DFT results

ErCu₂Ga₂ (P4/nmm, #129) was studied in r2SCAN (remark: 4f moments left out), where its magnetic moment equals 0.00 μB per formula unit. Cs₂Ce₂ZrSe₆ (C2/m, #12) was studied in r2SCAN+rVV10, where its magnetic moment equals 0.00 μB per formula unit. CrMn (Pm-3m, #221) was studied in r2SCAN, where its magnetic moment equals 0.7 μB per formula unit. Cs₂MgCrH₆ (P-3m1, #164) was studied in r2SCANh (remark: other calculations of this phase find no net moment), where its magnetic moment equals 2.0 μB per formula unit. Ti₄Cu₅Ag (Cmmm, #65) was studied in r2SCAN (remark: another spin order may be lower), where its magnetic moment equals 2.93 μB per formula unit. NdMoO₄ (C2/c, #15) was studied in HSE06 (remark: 4f moments left out), where its magnetic moment equals 0.00 μB per formula unit. Within r2SCAN, V₂RuN (P6₃/mmc, #194) is found to have a magnetic moment of 0.00 μB per formula unit. RbMnN₂ (Fd-3m, #227) was studied in PBE, where its magnetic moment equals 0.00 μB per formula unit. Within r2SCAN+rVV10, Cs₂MgScCl₆ (P-6m2, #187) is found to have a magnetic moment of 0.00 μB per formula unit. Within PBE, Dy2CBr2 (P-3m1) (remark: 4f moments left out) is found to have a magnetic moment of 0.00 μB per formula unit. Ni₃WO₆ (R3, #146) was studied in PBE (remark: other calculations of this phase find no net moment), where its magnetic moment equals 2.0 μB per formula unit. Pt₅CrO₁₂ (P2/m, #10) was studied in r2SCAN, where its magnetic moment equals 2.00 μB per formula unit. RbVBr₃ (P6₃/mmc, #194) was studied in HSE06 (remark: not the ground state), where its magnetic moment equals 3.0 μB per formula unit. Zr₃TaN₂ (Cmcm, #63) was studied in r2SCAN, where its magnetic moment equals 0.00 μB per formula unit. NbCo₅PtAl (Amm2, #38) was studied in PBEsol (remark: another spin order may be lower), where its magnetic moment equals 4.22 μB per formula unit. Rb₂NpBr₄F₂ (C2/m, #12) was studied in r2SCAN+U, where its magnetic moment equals 3.00 μB per formula unit. Ta₃V₂B₂ (Cmmm, #65) was studied in r2SCAN, where its magnetic moment equals 0.00 μB per formula unit. CrPt₅ (P4/mmm, #123) was studied in HSE06 (remark: another spin order may be lower), where its magnetic moment equals 1.8 μB per formula unit. Mg2P3Br (C2/c) was studied in r2SCANh, where its magnetic moment equals 0.00 μB per formula unit. Within r2SCAN, SiC (P6₃, #173) is found to have a magnetic moment of 0.00 μB per formula unit. Within PBE+U, BaVO₃ (P1, #1) (remark: other calculations of this phase find no net moment) is found to have a magnetic moment of 1.0 μB per formula unit. Ir₂CrAl (I4/mmm, #139) was studied in r2SCAN, where its magnetic moment equals 0.00 μB per formula unit. Within AM05, LaOs₂ (P6₃/mmc, #194) is found to have a magnetic moment of 0.00 μB per formula unit. Within r2SCAN, CrCo2Al (Fm-3m) is found to have a magnetic moment of 3.00 μB per formula unit. ThO₂ (Pnma, #62) was studied in HSE06, where its magnetic moment equals 0.00 μB per formula unit. Within r2SCAN, Hf₆ON₂ (P-31m, #162) is found to have a magnetic moment of 0.00 μB per formula unit. Within r2SCAN+U, NiFe₂O₄ (Pmma, #51) is found to have a magnetic moment of 0.00 μB per formula unit. Within r2SCAN, antifluorite Mg₂Sn (Fm-3m, #225) is found to have a magnetic moment of 0.00 μB per formula unit. Within r2SCAN, Sc₂Ti₂Cu₂O (I4/mmm, #139) is found to have a magnetic moment of 0.00 μB per formula unit. Within r2SCAN, CuGeSbO5 (C2/c) is found to have a magnetic moment of 0.00 μB per formula unit. BaTaO₂N (P3₁, #144) was studied in r2SCAN, where its magnetic moment equals 0.00 μB per formula unit. Within PBE, Rb₂HfS₃ (Cmc2₁, #36) is found to have a magnetic moment of 0.00 μB per formula unit.